Computed values

- Pd₄HfLu₃ (Cm): DFT-r2SCAN Lu–neighbour distance averaged over the 7 closest atoms 2.895 angstrom, Hf–neighbour distance averaged over the 7 closest atoms 2.855 angstrom